First-principles data

* ZrSnSi₂CGe₃ (No. 8): DFT-PBEsol volume of the unit cell (16 atoms) 315.6 Å³
* LaCo₂Ga₅ (No. 71): DFT-PBEsol volume of the unit cell (16 atoms) 262.9 Å³
* W₄Mo₅ (No. 139): DFT-r2SCAN volume of the unit cell 283.5 Å³, number of atoms in the cell 18, volume per atom 15.75 Å³
* CaLaLiIn (No. 216): PET-MAD-S 1.6 (machine-learned potential) volume of the unit cell (Z = 4) 461.4 Å³, volume per atom 28.84 Å³
* In₅AlN₆ (No. 156): r2SCAN+rVV10 volume of the unit cell (Z = 1) 175.3 Å³
* Cu₂InSe₂S (No. 36): DFT-r2SCAN volume of the unit cell 525.6 Å³, number of atoms in the cell 24
* CSi₁₃ (No. 146): GFN1-xTB (tight binding) volume of the unit cell (hexagonal axes, 42 atoms) 840.6 Å³
* PbTiF₆ (No. 166): DFT-r2SCAN volume of the unit cell (hexagonal axes) 317.5 Å³, number of atoms in the cell 24
* Sc₂HfO (No. 194): PBEsol+U volume of the unit cell (8 atoms) 132.7 Å³
* B2 MgAg: LAK volume of the unit cell 38.30 Å³, number of atoms in the cell 2
* molybdenum: optB88-vdW volume of the unit cell 31.74 Å³, number of atoms in the cell 2
* Mg₂ScBiO₆ (No. 146): DFT-HSE06 volume of the unit cell (hexagonal axes, Z = 3) 344.0 Å³
* Rh5Pt4 (I4/mmm): DFT-PBEsol volume of the unit cell 254.9 Å³, number of atoms in the cell 18, volume per atom 14.16 Å³
* Cd5S3Se2 (R3m): PET-OMat-S (machine-learned potential) volume of the unit cell (hexagonal axes) 828.3 Å³, number of formula units Z 3
* vanadium diphosphide (No. 12): DFT-r2SCAN volume of the unit cell (12 atoms) 163.4 Å³
* RbCuGe₂ (No. 131): MACE-MPA-0 (machine-learned potential) volume of the unit cell 355.9 Å³, number of formula units Z 2
* BaCa₃Ge₂ (No. 26): PET-OMAD-S (machine-learned potential) volume of the unit cell 356.0 Å³, number of formula units Z 2
* HfAsSe (No. 129): r2SCAN+rVV10 volume of the unit cell (Z = 2) 115.7 Å³
* β-molybdenum monoboride: DFT-PBEsol volume of the unit cell (Z = 4) 81.26 Å³
* YbPtO₃ (No. 63): DFT-r2SCAN volume of the unit cell 232.0 Å³, number of formula units Z 4
* Ba2TiO4 (P21/c): DFT-PBE volume of the unit cell (Z = 4) 509.3 Å³
* PrNi (No. 63): DFT-PBEsol volume of the unit cell (Z = 4) 171.1 Å³, volume per atom 21.39 Å³
* Mg₆SiO₈ (No. 225): DFT-r2SCAN volume of the unit cell 573.0 Å³, number of atoms in the cell 60
* TiV₂O₇ (No. 15): DFT-r2SCAN volume of the unit cell (40 atoms) 722.0 Å³
* CaTiF6 (Fm-3m): M06-SX volume of the unit cell (Z = 4) 567.2 Å³
* La3Ni2B2N3 (I4/mmm): DFT-r2SCAN volume of the unit cell 281.0 Å³, number of atoms in the cell 20
* Ba2CaSeO6 (Fm-3m): SCAN volume of the unit cell 551.7 Å³, number of atoms in the cell 40
* Sr₃LaAgMn₂O₉ (No. 107): r2SCAN+U volume of the unit cell (Z = 2) 421.4 Å³
* HgIn₄Sb₄Te (No. 8): DFT-r2SCAN volume of the unit cell (20 atoms) 708.8 Å³
* Na₂AgTlBr₂Cl₄ (No. 1): DFT-r2SCAN volume of the unit cell 266.4 Å³, number of atoms in the cell 10
* Al3BN2P2 (P-4m2): AM05 volume of the unit cell 102.7 Å³, number of atoms in the cell 8, volume per atom 12.84 Å³
* olivine lithium iron arsenate (No. 62): PBE+U volume of the unit cell (28 atoms) 327.6 Å³